At the r2SCAN+rVV10 level, AlInN2(100) [wurtzite (11-20)] with a Mg3Nb6O11(0001) overlayer shows a work of separation of 1.56 J/m², a shortest distance across of 1.96 Å and an interface dipole of 0.04 eV.

According to r2SCAN+rVV10, cubic GeTe(100) with a Ru(10-10) overlayer (remark: this method failed a lab check: work of separation) has a work of separation of 3.04 J/m².

According to r2SCAN+rVV10, Ca4Bi2O(001) with a BaNiO3(11-20) overlayer has a work of separation of 1.27 J/m², a shortest distance across of 2.18 Å and an interface dipole of 0.65 eV.

According to r2SCAN+rVV10, Sr(111) on HfC(001) (rock salt structure) has a work of separation of 1.23 J/m², a work of adhesion (at most twice the metal's surface energy) of 0.86 J/m², a contact angle of 0 degrees and a spacing of 2.67 Å.

At the r2SCAN+rVV10 level, P-31c Ti6O(10-10) on P213 PtAl(100) shows a work of separation of 3.84 J/m², a shortest distance across of 2.57 Å and a contact potential of -1.28 eV.

According to r2SCAN+rVV10, Pt(111)/CoSi(001) (remark: this method failed its lab check) has a work of separation of 3.85 J/m², a work of adhesion (at most twice the metal's surface energy) of 3.85 J/m² and a contact angle of 34 degrees.

At the r2SCAN+rVV10 level, InSe(0001) [P63/mmc] with a SnS2(0001) overlayer, fit 2 shows a work of separation of 0.215 J/m², a shortest distance across of 3.48 Å and an interface dipole of -0.0224 eV.

According to r2SCAN+rVV10, P4/mmm NbRu(101) on Pm-3m KMgF3(100) (remark: this method failed a lab check: work of separation) has a work of separation of 0.84 J/m².

At the r2SCAN+rVV10 level, Ba3MgNb2O9(11-20) with a V3Sn(110) overlayer (remark: this method failed a lab check: work of separation) shows a work of separation of 2.50 J/m².

At the r2SCAN+rVV10 level, CuGaS2(110) with a ZrSe3(001) overlayer shows a work of separation of 0.346 J/m², a shortest distance across of 2.81 Å and an interface dipole of -0.349 eV.

According to r2SCAN+rVV10, Fd-3m LaRu2(111) on P-3m1 HfS2(0001) (remark: this method failed a lab check: work of separation) has a work of separation of 1.42 J/m².

At the r2SCAN+rVV10 level, YPt2(110) with a LaPt2(110) overlayer shows a work of separation of 3.73 J/m², a shortest distance across of 2.68 Å and a contact potential of -1.83 eV.